C9H19O5P (P-1, #2) / r2SCAN+rVV10 shifted to the HSE06 gap / refractive index at 589 nm (at 57° from c): 1.63 / refractive index at 589 nm (at 33° from b): 1.64 / refractive index at 589 nm (at 22° from a): 1.65
Pd3Ag4Bi (I4/mmm, #139) / r²SCAN / reflectance (450 nm): 57 % / reflectance (550 nm): 61 % / reflectance (633 nm): 65 % / reflectance (650 nm): 66 %
YGaTeO6 (P-31c, #163) / GW (G0W0@r2SCAN) / computed band gap: 6.09 eV
Ac2Te2S (Cmc2_1, #36) / r2SCAN+rVV10 / electron effective mass: 0.50 m_e
Mg2ZrRh4Ga (P4/mmm, #123) / r²SCAN / states at the Fermi level: 0.23 per eV per atom
Mg2HgS3 (Fdd2, #43), free holes / r2SCAN + spin-orbit coupling / Seebeck coefficient at 900 K (doping 1e+18 per cm³): 762 μV/K / Seebeck coefficient at 900 K (doping 1e+19 per cm³): 564 μV/K / Seebeck coefficient at 900 K (doping 1e+20 per cm³): 366 μV/K / Seebeck coefficient at 900 K (doping 1e+21 per cm³): 174 μV/K
BaPtBiAs (Cmcm, #63) / r2SCAN+rVV10 / field gradient Vzz (Ba): 4.30 ×10²¹ V/m² / field gradient's asymmetry (Ba): 0.96 / quadrupole coupling size (Ba): 24.6 MHz / highest NQR line (Ba): 14.0 MHz / field gradient Vzz (Bi): -39.7 ×10²¹ V/m² / field gradient's asymmetry (Bi): 0.17
ordered In0.8Ga0.2P0.4Sb0.6 (R3m, #160), under biaxial strain of -2% in the (0001) plane / r²SCAN / lowest optical phonon at the zone centre (negative if imaginary): 27.29 cm⁻¹
BaMoO3 (P6_3/mmc, #194) / r²SCAN / shear modulus: 66 GPa / Young's modulus: 173 GPa [expt.: BaMoO3 (cubic perovskite, Pm-3m): shear modulus = 94 GPa]
FeI2 (C2/m, #12), (001)-oriented surface, I termination above Fe / r2SCAN+U+rVV10 / cleavage energy: 14.5 meV/Å² / tensile surface stress averaged over directions: 0.0 N/m
WNi3In2 (P4/mmm), on the lattice of WNi3Mg2 / GGA-PBEsol / density of states within about 0.2 eV of the Fermi level: 0.648 states/eV per atom
Mg2TeSe (I-42d), interstitial H / r2SCAN+rVV10 with HSE06 band edges / transition level above valence band (+1/-1): 1.51 eV / transition level below conduction band (+1/-1): 1.76 eV
SrMg5Ag2 (Immm, #71) / r²SCAN / absorption of a small sphere in water (400 to 700 nm): 19 μm²/μm³ / absorption of a small sphere in water (700 to 1350 nm): 2.9 μm²/μm³
SnSe (P2_1/m, #11), under uniaxial strain of -1% in the [100] direction / rVV10 / longest distance from Sn to its first shell of neighbours: 2.946 Å / mean transverse strain: 0.285 %
silicon phosphorus oxide glass (P/(Si+P) = 0.28) / r2SCAN+rVV10 (remark: a learned potential made the glass) / Cahill-Pohl minimum thermal conductivity at 300 K: 1.0 W/(m K) / Cahill-Pohl minimum thermal conductivity at high temperature: 1.1 W/(m K) / longitudinal speed of sound: 5.49 km/s / transverse speed of sound: 3.25 km/s
RuCu3Al5 (I-4m2, #119), under uniaxial strain of -1.2% in the [100] direction / r²SCAN / density of states within about 0.2 eV of the Fermi level: 0.440 states/eV per atom / energy relative to the unstrained cell: 0.914 meV/atom / uniaxial stress, positive in tension: -1.422 GPa
BaAs2S4 (P2_1/c, #14) / r2SCAN+rVV10 / distance to the next valence band: 0.00 eV
ordered Sc2Te2.5Se0.5 (C2/m, #12), (20-1)-oriented surface, a half layer of Te termination above 2 Sc / r2SCAN+rVV10 / tensile surface stress averaged over directions: -0.1 N/m
Pt2RhSi (C2/m) / r²SCAN / plasma frequency: 3.36 eV / rms Fermi velocity: 2.91 ×10⁵ m/s / resistivity times mean free path: 14.0 ×10⁻¹⁶ Ω m² / lowest plasma frequency: 2.98 eV / highest plasma frequency: 3.60 eV / resistivity times mean free path along best axis: 11.8 ×10⁻¹⁶ Ω m²
LaRuGa4 (Pmma, #51) / r²SCAN / electrons per atom (filled shells, Ga 4s): 1.1 / band centre from the Fermi level (filled shells, Ga 4s): -6.29 eV / electrons per atom (filled shells, Ga 4p): 2.0 / band centre from the Fermi level (filled shells, Ga 4p): -3.18 eV
Rb2ZnSnTe4 (I-42m, #121) / OFR2 / formation energy: -0.70 eV/atom
Cs2AgAlAs2 (Ibam) / r2SCAN+rVV10 shifted to the HSE06 gap / refractive index at long wavelengths: 2.82 / electronic permittivity: 7.94 / refractive index at 589 nm: 3.37 / birefringence at long wavelengths: 0.233 / birefringence at 589 nm: 0.524 / onset of direct absorption at 1 per μm: 2.01 eV
Gd(NO3)(OH)2 (P2_1, #4) / r2SCAN+rVV10 and HSE06 (remark: signs depend on the cell's orientation) / piezoelectric strain coefficient (d34): 6.1 pC/N / piezoelectric strain coefficient (d36): -1.4 pC/N
tetragonal scheelite BiVO4 (I4_1/a, #88), Sn-for-Bi substitution / r2SCAN with HSE06 band edges / emission width at 300 K (hole capture at charge -1): 0.53 eV